Calculated properties

Calculations on La₂PdCu₃ (Pmm2, No. 25) with DFT-r2SCAN yield a field gradient Vzz (Pd) of 9.11 ×10²¹ V/m², a field gradient's asymmetry (Pd) of 0.33, a quadrupole coupling size (Pd) of 145 MHz and a highest NQR line (Pd) of 42.7 MHz.
Calculations on FeRu4Ir3 (Pmn21) with DFT-r2SCAN yield a states at Fermi level with spin-orbit coupling of 0.78 per eV per atom and a cohesive energy with spin-orbit coupling of 6.08 eV/atom.
With DFT-r2SCAN, we obtain for Sr₂MnPt₄Ge₃ (P-4m2, No. 115) a sizes of spin moments (with spin-orbit coupling, Mn) of 3.96 μB.
Calculations on R-3c LaAlO3(11-20) on R-3c PrAlO3(10-14) with r2SCAN+rVV10 yield a work of separation of 3.71 J/m², a shortest distance across of 1.89 Å and an interface dipole of -0.15 eV.
With AM05, we obtain for rock-salt InSe (Fm-3m, No. 225) a volume of 24.8 Å³ per atom.
With DFT-r2SCAN, we obtain for NbRhSi (Pnma, No. 62) a colour CIELAB (L*) of 79, a colour CIELAB (a*) of 1, a colour CIELAB (b*) of 3 and a colour CIELAB (C*) of 3.
With DFT-HSE06, we obtain for C13H13OP (Pc) a theoretical least direct gap of 4.67 eV and a theoretical band gap with spin-orbit coupling of 4.64 eV.
Calculations on Ba3ZnGe2O8 (P-3m1) with DFT-r2SCAN yield an electrons per atom (filled shells, Ge 4p) of 1.0, a band centre from the valence band top (filled shells, Ge 4p) of -3.18 eV, an electrons per atom (filled shells, O 2p) of 5.2 and a band centre from the valence band top (filled shells, O 2p) of -1.52 eV.